K₆GeBr₈ in R3̄
functional: r2SCAN+rVV10 shifted to the HSE06 gap
direct-transition absorption onset at α = 1 × 10⁴ cm⁻¹: 4.59 eV
calculated absorption edge offset above Eg: 0.08 eV
direct-transition absorption onset at α = 10 × 10⁴ cm⁻¹: 4.59 eV
coefficient of direct absorption for 589 nm light: 0.00 per μm
η_max of an ideal 0.5 μm thick solar cell (direct transitions only): 0.0 %

KTlB2Cl8 in R-3
functional: r2SCAN+rVV10 shifted to the HSE06 gap
direct-transition absorption onset at α = 1 × 10⁴ cm⁻¹: 6.62 eV
calculated absorption edge offset above Eg: 0.02 eV
direct-transition absorption onset at α = 10 × 10⁴ cm⁻¹: 6.66 eV
coefficient of direct absorption for 589 nm light: 0.00 per μm
η_max of an ideal 0.5 μm thick solar cell (direct transitions only): 0.0 %

BaCo(SeO₄)₂ in R3̄
functional: r2SCAN+U shifted to the HSE06 gap
direct-transition absorption onset at α = 1 × 10⁴ cm⁻¹: 4.84 eV
calculated absorption edge offset above Eg: 0.60 eV
direct-transition absorption onset at α = 10 × 10⁴ cm⁻¹: 5.88 eV
coefficient of direct absorption for 589 nm light: 0.00 per μm
η_max of an ideal 0.5 μm thick solar cell (direct transitions only): 0.0 %

C₁₅H₈ClNO₂ in P1̄
functional: r2SCAN+rVV10 shifted to the HSE06 gap
direct-transition absorption onset at α = 1 × 10⁴ cm⁻¹: 3.33 eV
calculated absorption edge offset above Eg: 0.07 eV
direct-transition absorption onset at α = 10 × 10⁴ cm⁻¹: 3.41 eV
coefficient of direct absorption for 589 nm light: 0.00 per μm
η_max of an ideal 0.5 μm thick solar cell (direct transitions only): 2.0 %